We ran r²SCAN on orthorhombic FeSi2 and found that its percent change in lattice parameter a per 1% change in volume is 0.39, its axial strain ε_b (%) at a volume strain of 1% is 0.29 and its percent c-axis strain at 1% volumetric strain is 0.32.
We ran r²SCAN on MgCuP (space group Pnma) and found that its percent change in lattice parameter a per 1% change in volume is 0.35, its axial strain ε_b (%) at a volume strain of 1% is 0.33 and its percent c-axis strain at 1% volumetric strain is 0.31.
When eta-Fe2C is calculated with r²SCAN, the percent change in lattice parameter a per 1% change in volume is 0.36, the axial strain ε_b (%) at a volume strain of 1% is 0.32 and the percent c-axis strain at 1% volumetric strain is 0.32.
We ran r2SCAN+rVV10 on wurtzite AlSb (space group P63mc) and found that its percent change in lattice parameter a per 1% change in volume is 0.34 and its percent c-axis strain at 1% volumetric strain is 0.32.
When Zr4SiN2 (space group Cmcm) is calculated with r²SCAN, the percent change in lattice parameter a per 1% change in volume is 0.35, the axial strain ε_b (%) at a volume strain of 1% is 0.35 and the percent c-axis strain at 1% volumetric strain is 0.30.
We ran r²SCAN on rhombohedral Al7Au3Ca (space group R-3c) and found that its percent change in lattice parameter a per 1% change in volume is 0.38 and its percent c-axis strain at 1% volumetric strain is 0.24.
We ran r²SCAN on hexagonal AgSrP (space group P63/mmc) and found that its percent change in lattice parameter a per 1% change in volume is 0.23 and its percent c-axis strain at 1% volumetric strain is 0.54.
We ran r²SCAN on orthorhombic Ti4BaO9 (space group Pmmn) and found that its percent change in lattice parameter a per 1% change in volume is 0.21, its axial strain ε_b (%) at a volume strain of 1% is 0.38 and its percent c-axis strain at 1% volumetric strain is 0.41.
We ran r2SCAN+U on monoclinic LaVP2O8 (space group C2) and found that its percent change in lattice parameter a per 1% change in volume is 0.61, its axial strain ε_b (%) at a volume strain of 1% is 0.12 and its percent c-axis strain at 1% volumetric strain is 0.26.
When hexagonal Nb4BaO11 (space group P6322) is calculated with r²SCAN, the percent change in lattice parameter a per 1% change in volume is 0.41 and the percent c-axis strain at 1% volumetric strain is 0.19.
When LiY2Ti2O5S2 (space group Immm) is calculated with r²SCAN, the percent change in lattice parameter a per 1% change in volume is 0.31, the axial strain ε_b (%) at a volume strain of 1% is 0.22 and the percent c-axis strain at 1% volumetric strain is 0.47.
We ran r2SCAN+U on farringtonite-type Co3P2O8 and found that its percent change in lattice parameter a per 1% change in volume is 0.06, its axial strain ε_b (%) at a volume strain of 1% is 0.33 and its percent c-axis strain at 1% volumetric strain is 0.34.
We ran r²SCAN on S-phase Al2CuMg and found that its percent change in lattice parameter a per 1% change in volume is 0.35, its axial strain ε_b (%) at a volume strain of 1% is 0.35 and its percent c-axis strain at 1% volumetric strain is 0.30.
When ZrTi2Ni9 (space group R-3m) is calculated with r²SCAN, the percent change in lattice parameter a per 1% change in volume is 0.34 and the percent c-axis strain at 1% volumetric strain is 0.31.
When rhombohedral ScBiS2 (space group R-3m) is calculated with r²SCAN, the percent change in lattice parameter a per 1% change in volume is 0.42 and the percent c-axis strain at 1% volumetric strain is 0.17.
We ran r2SCAN+rVV10 on AgScP2Se6 (space group P-31c) and found that its percent change in lattice parameter a per 1% change in volume is 0.14 and its percent c-axis strain at 1% volumetric strain is 0.71.